Crystal; Theory; Remark; Result
film of AgGaTe₂(101) [I4̄2d] on MgGeN₂(010) [Pna2₁]; r²SCAN+rVV10; -; "ideal work of separation 1.06 J/m^2; shortest interatomic distance across the interface 1.93 angstrom; interfacial dipole 0.62 eV"
film of LaMg(110) [Pm3̄m] on ZnGeAs₂(110) [I4̄2d]; r²SCAN+rVV10; this method failed a lab check: work of separation; ideal work of separation 2.21 J/m^2
film of Ni₃B(010) [Pnma] on SnSe(010) [Cmcm]; r²SCAN+rVV10; this method failed a lab check: work of separation; ideal work of separation 2.30 J/m^2
film of SnS(100) [Pnma] on Ga₂AsP(100) [P4̄m2] [zincblende (110)]; r²SCAN+rVV10; -; "ideal work of separation 0.41 J/m^2; shortest interatomic distance across the interface 2.31 angstrom; interfacial dipole -0.77 eV"
film of LaMg₃(110) [Fm3̄m] on BeSe(110) [F4̄3m]; r²SCAN+rVV10; this method failed a lab check: work of separation; ideal work of separation 0.987 J/m^2
Pb(001) bonded to TaN-terminated Ta₂N(1̄21̄1); r²SCAN+rVV10; -; "ideal work of separation 1.81 J/m^2; work of adhesion Wad (at most 2γ_metal) 0.93 J/m^2; angle of contact 0 degrees; interfacial distance 2.35 angstrom"
film of Sr₂ZnN₂(001) [I4/mmm] on SrTiO₃(110) [Pm3̄m], fit 2; r²SCAN+rVV10; -; "ideal work of separation 0.809 J/m^2; shortest interatomic distance across the interface 2.44 angstrom; interfacial dipole -2.28 eV"
film of BN(0001) [P6₃/mmc] on ThNiSn(110) [F4̄3m]; r²SCAN+rVV10; -; "ideal work of separation 0.43 J/m^2; shortest interatomic distance across the interface 3.24 angstrom; interfacial dipole -0.81 eV"
film of PbTiO₃(100) [P4mm] on ZrSiO₄(100) [I4₁/amd]; r²SCAN+rVV10; -; "ideal work of separation 1.29 J/m^2; shortest interatomic distance across the interface 1.90 angstrom; interfacial dipole -1.45 eV"
Fm-3m Pd(111) on P3121 GaPO4(10-10), fit 2; r²SCAN+rVV10; this method failed a lab check: work of separation; ideal work of separation 0.620 J/m^2
film of MoTe₂(001) [P2₁/m] on TaN(112̄0) [P6̄2m]; r²SCAN+rVV10; -; ideal work of separation 0.42 J/m^2
film of K(100) [Im3̄m] on TiSi(110) [Pnma]; r²SCAN+rVV10; -; "ideal work of separation 0.87 J/m^2; shortest interatomic distance across the interface 3.19 angstrom; contact potential Vc -1.88 eV"
film of AlInP₂(100) [P4̄m2] [zincblende (110)] on SnO₂(110) [P4₂/mnm], fit 3; r²SCAN+rVV10; -; "ideal work of separation 1.79 J/m^2; shortest interatomic distance across the interface 1.68 angstrom; interfacial dipole -0.846 eV"
film of CaBr₂(100) [Pnnm] on MoS₂(0001) [P6₃/mmc]; r²SCAN+rVV10; -; "ideal work of separation 0.13 J/m^2; shortest interatomic distance across the interface 3.43 angstrom; interfacial dipole 0.11 eV"
film of BaO(100) [Fm3̄m] on CsO(011) [Immm]; r²SCAN+rVV10; -; "ideal work of separation 0.307 J/m^2; shortest interatomic distance across the interface 3.14 angstrom; interfacial dipole 0.565 eV"
film of Na(110) [Im3̄m] on La₂BiO₂(101) [I4/mmm]; r²SCAN+rVV10; -; "ideal work of separation 1.06 J/m^2; shortest interatomic distance across the interface 2.21 angstrom; contact potential Vc -0.241 eV"
film of SrF₂(110) [Fm3̄m] on Ca₃BiN(110) [Pm3̄m]; r²SCAN+rVV10; -; "ideal work of separation 0.814 J/m^2; shortest interatomic distance across the interface 2.20 angstrom; interfacial dipole -0.792 eV"
film of TaN(101̄0) [P6̄2m] on Sc₂Si₂O₇(110) [C2/m]; r²SCAN+rVV10; this method failed a lab check: work of separation; ideal work of separation 2.65 J/m^2
film of Ta₂O₅(100) [C2/c] on HfO₂(210) [Pca2₁]; r²SCAN+rVV10; -; "ideal work of separation 2.05 J/m^2; shortest interatomic distance across the interface 2.01 angstrom; interfacial dipole 0.64 eV"
film of Bi₂Se₃(0001) [R3̄m] on BN(0001) [P6₃/mmc]; r²SCAN+rVV10; -; "ideal work of separation 0.274 J/m^2; shortest interatomic distance across the interface 3.59 angstrom; interfacial dipole 0.244 eV"
film of Ta₃N₅(110) [Cmcm] on Li₃N(101̄0) [P6/mmm]; r²SCAN+rVV10; -; "ideal work of separation 2.22 J/m^2; shortest interatomic distance across the interface 1.91 angstrom; interfacial dipole 2.10 eV"
P63/mmc NiAs(10-10) on F-43m InP(110); r²SCAN+rVV10; this method failed a lab check: work of separation; ideal work of separation 0.97 J/m^2
P21/m HfTe3(001) on P4/nmm AcOCl(001); r²SCAN+rVV10; this method failed a lab check: work of separation; ideal work of separation 0.228 J/m^2
film of AuSn(101̄0) [P6₃/mmc] on NdPt₂(100) [Fd3̄m]; r²SCAN+rVV10; -; "ideal work of separation 2.54 J/m^2; shortest interatomic distance across the interface 2.59 angstrom; contact potential Vc 0.66 eV"